Calculated properties

CsKCuBrCl6 (I-4m2) was studied in DD-r²SCANH (remark: doubtful: the result may owe much to the strain of another method's geometry), where its theoretical band gap equals 1.58 eV. Within DFT-PBEsol, a neutral V vacancy (next to 7 V and 1 Zn) in V7Zn (R-3m) (32-atom cell, Zn-rich) is found to have a formation energy of 2.51 eV. CsB3O5 (P2_12_12_1) was studied in DFT-HSE06, where its theoretical band gap equals 7.02 eV. Measurements on it find an optical gap of 7.42 eV (absorption edge). Within DFT-r2SCAN, Sc5P4O (I4) is found to have a plasma frequency of 3.14 eV, a rms Fermi velocity of 5.75 ×10⁵ m/s, a resistivity times mean free path of 29.4 ×10⁻¹⁶ Ω m², a lowest plasma frequency of 2.88 eV, a highest plasma frequency of 3.61 eV and a resistivity times mean free path along best axis of 23.1 ×10⁻¹⁶ Ω m². non-crystalline LaHfOxNy (La:Hf = 60:40, O:N = 93:7) was studied in DFT-r2SCAN (remark: a learned potential made the glass), where its static dielectric constant equals 23.837. BeAg2GeS4 (I-42m) (on the lattice of BeAg2SnS4) was studied in DD-r²SCANH+SOC, where its theoretical band gap equals 2.00 eV. NbWNi14 (P4/mmm) was studied in r²SCAN + SOC, where its orbital moments (spins along c, Nb) equals -0.002 μB and its orbital moments (spins along a, Nb) equals -0.001 μB. V5RhGe2 (P-4m2) was studied in DFT-r2SCAN, where its nearest neighbours (V–V) equals 2.34 Å, its nearest neighbours (V–Rh) equals 2.39 Å and its nearest neighbours (V–Ge) equals 2.63 Å. Ba2GeP2 (P21/c) (at 300 K) was studied in r²SCAN+rVV10, where its lattice thermal conductivity equals 2.3 W/(m K), its isotopically pure lattice thermal conductivity equals 2.3 W/(m K), its lattice thermal conductivity in 100 nm grains equals 1.5 W/(m K), its lattice thermal diffusivity equals 1.7 mm²/s, its isochoric heat capacity equals 1.33 MJ/(m³ K) and its heat capacity weighted anharmonic linewidth percent of frequency equals 1.7. NbTiPtSe6 (P3m1) was studied in HSE06+D3(BJ), where its theoretical band gap equals 0.00 eV. Within DFT-PBEsol, Cu4ScInAl2S4Se4 (C2) (+1% biaxial strain in the (100) plane) is found to have an energy relative to the unstrained cell of 1.319 meV/atom and a mean in-plane stress, positive in tension of 1.084 GPa. Within DFT-r2SCAN, ScAg4In (F-43m) is found to have a states at the Fermi level per eV per atom of its element (Sc 3d) of 0.24, a states at the Fermi level per eV per atom of its element (Ag 4d) of 0.011, a states at the Fermi level per eV per atom of its element (In 5s) of 0.011 and a states at the Fermi level per eV per atom of its element (In 5p) of 0.19. Within DFT-PBEsol, the (100) facet of Au4AgSn (C2/m) (9.6 Å film) is found to have a work function of 4.86 eV. Within r²SCAN with HSE06 band edges, N on O's site in AgPO3 (P21/c) (site 4e at 0.43 0.63 0.29) (remark: further charges may be stable) is found to have a unpaired electrons (charge 0) of 1 and a unpaired electrons (charge -1) of 0.00. La4Ag5Au (Amm2) was studied in DFT-r2SCAN, where its elastic Debye temperature equals 150.9 K. Within DFT-r2SCAN, Y2Pd7Al12 (P-6) is found to have a states at the Fermi level per eV per atom of its element (Y 4d) of 0.46, a states at the Fermi level per eV per atom of its element (Pd 4d) of 0.11 and a states at the Fermi level per eV per atom of its element (Al 3p) of 0.17. Within DFT-r2SCAN, Sc3TcGa2 (Cmmm) is found to have a net magnetic moment of 0.00 μB/atom. NiPd14Ga (Amm2) was studied in DFT-r2SCAN, where its volume equals 14.7 Å³/atom. Within optB88-vdW, the neutral point defect Te(i) in AgAl2Te4 (P-42m) (28-atom cell, from the pure elements) (remark: doubtful: it includes the strain energy of another functional's geometry) is found to have a formation energy of 0.93 eV. Within HSE06 + SOC, holes in C4H8Cl2GeO2 (C2/c) is found to have a Seebeck coefficient at 900 K (doping 1e+18 per cm³) of 785 μV/K, a Seebeck coefficient at 900 K (doping 1e+19 per cm³) of 586 μV/K, a Seebeck coefficient at 900 K (doping 1e+20 per cm³) of 388 μV/K and a Seebeck coefficient at 900 K (doping 1e+21 per cm³) of 188 μV/K. Within DFT-r2SCAN, the (001) surface of SrV2O6 (C2/c) (5.6 Å film) is found to have a surface electron affinity of 5.33 eV. Within DFT-r2SCAN, Sr3Zn7Al2 (R-3m) is found to have an interband ε2 (3 eV) of 9.8 and an interband ε2 (5 eV) of 4.1. Within r²SCAN with HSE06 band edges, the point defect V(O) in Ca2Ta2O7 (C2/m) (site 4i at 0.43 0 0.71) is found to have a zero phonon line (electron capture at charge +2) of 3.27 eV, a relaxation energy (electron capture at charge +2) of 1.84 eV, a mean phonon energy (electron capture at charge +2) of 33 meV, a lower bound on the Huang Rhys factor (electron capture at charge +2) of 56.0, a classical barrier to nonradiative capture (electron capture at charge +2) of 0.28 eV and an emission peak if radiative (electron capture at charge +2) of 1.43 eV. Within DFT-PBEsol, La4Y2SnSiC2 (I4/mmm) is found to have a density of states within about 0.4 eV of the Fermi level of 0.537 states/eV per atom, a shear modulus (Hill average) of 47.03 GPa, a Young's modulus (Hill average) of 116.2 GPa, a highest zone-centre vibration of the computed cell of 449.5 cm⁻¹, a Poisson's ratio (Hill average) of 0.236 and a longitudinal speed of sound in a polycrystal of 4.779 km/s. Within DFT-HSE06, Na2CuNiF7 (Imma) is found to have a sizes of the largest moments within atomic spheres (Ni) of 1.69 μB, a sizes of the largest moments within atomic spheres (Cu) of 1.26 μB and a sizes of the largest moments within atomic spheres (F) of 0.12 μB. Within r²SCAN+SOC, GaAl2BAs4 (Pm) is found to have a volume of 20.4 Å³/atom. Within r²SCAN+U, ZnV2O(PO4)2 (Pnma) is found to have a net magnetic moment of 0.29 μB/atom. CoPt5 (C2/m) was studied in PET-OMat-S (machine-learned potential), where its bulk modulus equals 222 GPa. Within r²SCAN with HSE06 band edges, the point defect Y(Ru) in NaYRuH6 (F-43m) (remark: further charges may be stable) is found to have a unpaired electrons (charge +1) of 0.00 and a unpaired electrons (charge 0) of 1. La2Pd4Pt2B (I4/mmm) was studied in DFT-r2SCAN, where its states at Fermi level with spin-orbit coupling equals 0.45 per eV per atom. Pt5Sn2 (P4/mmm) (-1% uniaxial strain along [110]) was studied in DFT-HSE06, where its density of states within about 0.2 eV of the Fermi level equals 0.163 states/eV per atom. Holes in Cu2InGaSe4 (I-4) was studied in r²SCAN + SOC (remark: The undoped crystal's own electrons and holes change the coefficient by 10 μV/K or more up to 10¹⁹ per cm³ at 600 K and up to 10²⁰ at 900 K, and the second set's often at heavier doping and lower temperature too. Those values, of which some even have their sign reversed, hang on the gap, and on giving electrons and holes the same relaxation time. r2SCAN usually makes a gap too narrow. HSE06 gives these bands a gap of 1.03 eV), where its highest power factor over relaxation time (300 K) equals 15 ×10¹⁰ W/(m K² s), its highest power factor over relaxation time (600 K) equals 42 ×10¹⁰ W/(m K² s) and its highest power factor over relaxation time (900 K) equals 65 ×10¹⁰ W/(m K² s).